DFT results

AgBiSnTe3 (P2_1/m) / r²SCAN shifted to the HSE06 gap + spin-orbit coupling / static index of refraction (electronic only): 5.43 / electronic dielectric constant: 29.5 / real part of the complex refractive index at 589 nm: 4.08 / Δn(λ → ∞): 1.401 / birefringence at 589 nm: 1.683 / E_onset (direct absorption, α = 1/μm): 0.86 eV
CsKBiF6 (P-31c) / r²SCAN shifted to the HSE06 gap / static index of refraction (electronic only): 1.47 / electronic dielectric constant: 2.15 / real part of the complex refractive index at 589 nm: 1.49 / Δn(λ → ∞): 0.015